Q: What does r2SCAN+rVV10 give for Si₀.₉₅N₀.₀₅ glass (density 2.344 g/cm³) (remark: a learned potential made the glass)?
A: The elastic modulus (E) is 122.472 GPa, the mean bond length ⟨d⟩ is 2.317 Å, the E_form is 0.177 eV atom⁻¹ and the pressure is -0.244 GPa.

Task: estimate the HSE result for CsKIBr (R3m).
Answer: calculated smallest direct gap 4.91 eV, calculated fundamental gap including spin–orbit effects 4.58 eV and calculated smallest direct gap including spin–orbit coupling (SOC) 4.58 eV

Q: What does r2SCAN shifted to the HSE06 gap give for K₅O₂Cl (I4/mcm)?
A: The calculated onset energy in excess of the band gap Eg is 0.03 eV, the direct optical absorption onset E_onset at 10 μm⁻¹ is 3.39 eV, the direct absorption coefficient at 589 nm is 0.00 per μm and the photovoltaic efficiency limit of a 0.5 μm film from direct optical transitions is 15.3 %.

Task: estimate the HSE06 + SOC result for electron carriers in SrZrTeO₆ (P3̄1c).
Answer: S (600 K, doping 1e+18 cm⁻³) -604 μV/K, S (600 K, doping 1e+19 cm⁻³) -408 μV/K, S (600 K, doping 1e+20 cm⁻³) -222 μV/K and S (600 K, doping 1e+21 cm⁻³) -69 μV/K

Q: What does r²SCAN give for CuCrHfS₄ (Imma)?
A: The volume is 18.7 Å3/atom.

Q: What does r2SCAN+SOC give for MoWRe₂S₄Te₄ (Cm) (remark: doubtful: it includes the strain energy of another functional's geometry)?
A: The mixing energy relative to MoReS₂Te₂ and WReS₂Te₂ in the Cm structure is 0.217 meV atom⁻¹.

Task: estimate the r2SCAN+rVV10 result for InTaF₈ (P321).
Answer: volume 13.2 Å3/atom

Task: estimate the PET-MAD-S 1.6 (machine-learned potential) result for Ga₂AlPBi₂ (I4̄m2) (remark: without LO-TO splitting).
Answer: maximum zone-center phonon frequency (no LO-TO splitting) 319 1/cm

Task: estimate the r²SCAN result for LiBeSc2Ti4N7 (R3m).
Answer: compression modulus 247 GPa

Task: estimate the GGA-PBEsol result for MgNiN (P4/mmm).
Answer: elastic stiffness coefficient c33 609.1 GPa, elastic stiffness coefficient c44 48.60 GPa, Voigt-Reuss-Hill Poisson ratio ν_VRH 0.275, longitudinal wave velocity of the polycrystalline aggregate 7.126 km/s, transverse elastic wave velocity in the polycrystal 3.970 km/s and ΘD (elastic) 585.3 K

Task: estimate the r²SCAN result for Hf4PSe5 (C2/m).
Answer: principal component of the electric field gradient at the phosphorus site -0.53 ×10²¹ V/m² and P quadrupolar asymmetry parameter ηQ 0.64

Task: estimate the r²SCAN result for Ba2In(OH)7 (C2/c).
Answer: volume 11.6 Å3/atom

Q: What does r2SCAN with HSE06 band edges give for magnesium replacing gallium (MgGa) in BaCaGa₄O₈ (Imm2)?
A: The ZPL (e⁻ capture at q = 0) is 3.25 eV, the Franck–Condon relaxation energy on electron trapping by the 0 charge state is 1.55 eV, the ⟨ħω⟩ (e⁻ capture, initial q = 0) is 47 meV, the lower limit of the Huang-Rhys parameter for electron capture at q = 0 is 33.2, the classical NMP barrier (e⁻ capture, initial charge state 0) is 0.46 eV and the emission peak energy for radiative electron capture in charge state 0 is 1.70 eV.

Task: estimate the r²SCAN result for La₂MgSn₂ (P4/mbm).
Answer: principal component of the electric field gradient at the lanthanum site 5.80 ×10²¹ V/m², La quadrupolar asymmetry parameter ηQ 0.77, magnitude of the La quadrupole coupling constant 28.9 MHz, frequency of the uppermost La NQR line 5.80 MHz, principal component of the electric field gradient at the magnesium site -0.04 ×10²¹ V/m² and Mg quadrupolar asymmetry parameter ηQ 0.00

Task: estimate the HSE result for Ag2As2O7 (C2/m).
Answer: largest sphere-integrated Ag moment magnitude 0.53 μ_B

Q: What does GAM give for CaZrP2 (R-3m) (remark: without LO-TO splitting)?
A: The maximum zone-center phonon frequency (no LO-TO splitting) is 323 1/cm.

Q: What does Boltzmann equation in PET-OMat, on a structure that the potential relaxed and DFT didn't give for BaMgCrF7 (P21/c) (temperature: 300) (remark: without scattering by spins)?
A: The BTE-calculated LTC along the b axis at 300 K using a machine-learning force field (MLFF) is 1.37 W/m-K and the κL,c(300 K) from MLIP + phonon BTE is 1.67 W/m-K.

Task: estimate the r2SCAN with HSE06 band edges result for crystalline Pt/Al₂O₃, with 2 interfacial O atoms per nm² (remark: a learned potential made the glass; doubtful).
Answer: barrier height ΦBp 2.498 eV

Task: estimate the r2SCAN with HSE06 band edges result for lithium replacing zinc (LiZn) in Zn₄P₆ON₁₂ (I4̄3m) (in equilibrium with the host's decomposition products).
Answer: formation energy for EF in the middle of the band gap 1.43 eV

Task: estimate the r²SCAN result for YB (P4/mmm) (remark: metallic, and in good metals electrons carry most of the heat).
Answer: B/G ratio 1.30, longitudinal sound velocity vL 5.72 km/s, shear wave velocity 3.53 km/s, average acoustic velocity 3.89 km/s, Debye characteristic temperature 438 K and minimum phonon thermal conductivity 1.0 W/m-K

Q: What does r²SCAN give for Se on In's site in amorphous InGaZnO4 (mean over sites) (remark: the same calculation in HSE06 failed its lab check; a learned potential made the glass)?
A: The charge-state transition level (2+/+) referenced to the VBM is -0.28 eV and the charge-state transition level (+/0) referenced to the VBM is 2.30 eV.

Q: What does r²SCAN give for Zr4Pd3CuPb4 (P-43m)?
A: The G is 52 GPa and the elastic modulus (E) is 135 GPa.

Q: What does r2SCAN+rVV10, without spin-orbit coupling, averaged at 300 K, over all directions give for Ba3MoO6 (R-3)?
A: The average hole effective mass is 7.80 mₑ.

Q: What does r2SCAN+rVV10 give for ZnO-SnO₂-Ga₂O₃ glass (39.8 mol% SnO₂ and 4.7 mol% Ga₂O₃, balance ZnO) (remark: a learned potential made the glass)?
A: The material density is 6.074 g cm⁻³, the elastic modulus (E) is 109.850 GPa, the mean cation coordination number is 4.988, the mean bond length ⟨d⟩ is 2.021 Å and the E_form is -1.700 eV atom⁻¹.